r²SCAN+rVV10 run on NH4LiPO3F (#14) finished: hole effective mass at 16° from the normal to the bc plane = 14 mₑ, b-axis hole mass mh,b = 35 mₑ
PBEsol+DMFT run on MnCaCsCl6(100) surface (#5), d_slab = 6.9 Å finished: largest local d moment surviving at long times in the paramagnet = 4.052 μB, maximum instantaneous local moment of a d shell = 4.140 μB
HSE06 with r²SCAN's spin-orbit shift run on GaS on ZrNCl finished: calculated energy gap of ZrNCl = 2.88 eV, calculated energy gap of GaS = 3.30 eV
Eliashberg theory (on r²SCAN's linear response, with PBEsol's spin-orbit correction) run on Sn2Nb3Ta3 (#155), spin-orbit: if heavy finished: r2SCAN superconducting coherence length in the clean limit, including any spin-orbit correction = 3 nm, relative spread of the superconducting gap over the Fermi surface (r2SCAN, with any SOC correction) = 25 %, λep⟨(ħω)²⟩ in r²SCAN, including any correction for spin–orbit coupling = 437 meV²
r²SCAN+rVV10 run on PaPb2Cs3Te6 (#12) finished: convex hull distance ΔE_hull = 0.0 meV per atom, cohesive energy (E_coh) = 3.57 eV/atom, mass density = 6.09 g/cm³, SOC-corrected formation energy = -1.007 eV/atom
GGA-PBEsol run on Sn4C2AsSe (#187) finished: formation energy per atom = 0.6 eV/atom
r²SCAN+U run on Mo2TiSr3O9 (#5) finished: C44 = 107 GPa, C55 = 113 GPa, C66 = 92.9 GPa, C15 = 28.1 GPa, C25 = -22.1 GPa, C35 = 4.5 GPa
r²SCAN+rVV10 run on C16H13N3S2 (#4) finished: atomic volume = 10 Å³/atom